Calculated properties

[r2SCAN+rVV10] Br5CsLiPu (space group #15): site-resolved magnetic moment (Pu) = 4.80 μ_B
[r2SCAN+rVV10] Fm-3m LaS(100) on Fm-3m PbS(100) (remark: this method failed a lab check: work of separation): work of separation = 1.12 J/m²
[DFT-HSE06] Y-CsI3Sn: calculated energy gap = 2.68 eV
[DFT-r2SCAN] Ba4In6O13 (space group #45): E_above_hull = 32 meV atom⁻¹, cohesive energy (E_coh) = 4.78 eV per atom, ρ = 6.61 g cm⁻³
[DFT-r2SCAN] Ag4Au8Sb (space group Pmm2): minimum gold–antimony bond distance d_min = 2.77 Å, nearest-neighbour Au–Au distance = 2.82 Å, minimum silver–gold bond distance d_min = 2.87 Å, nearest-neighbour Ag–Ag distance = 2.93 Å
[DFT-r2SCAN] Be3Hf2Na(0001) surface (space group #166): work function = 2.39 eV
[PET-OMat-S (machine-learned potential)] BeSb4Si2Zn (space group #82): heat of formation = 0.07 eV per atom
[DFT-HSE06] SrGa2O4 (space group P21/c), Ga on Sr's site, site 4e at 0.46 0.74 0.15: (+/0) defect level above the top of the valence band = 3.56 eV, (+/0) defect level below the bottom of the conduction band = 1.38 eV, (0/-) defect level above the top of the valence band = 3.66 eV, (0/-) defect level below the bottom of the conduction band = 1.28 eV
[r2SCAN + SOC] Cs2K2O5Te (space group #136): r2SCAN gap with SOC = 2.87 eV
[r2SCAN+U] Ni3O12Pd4Sr (space group #204): magnetic moment = 0.29 μ_B/atom
[DFT-r2SCAN] GeO4Sr2(0 0 1) surface (space group #70), terminated by 2 O, with Sr2Ge beneath, from the bulk band edges: CBM depth below vacuum = 2.29 eV
[DFT-r2SCAN] Al5Co6Fe (space group #65): zz component of the Fe electric-field-gradient tensor in its principal axis system = -0.79 ×10²¹ V/m², iron electric field gradient (EFG) asymmetry parameter = 0.61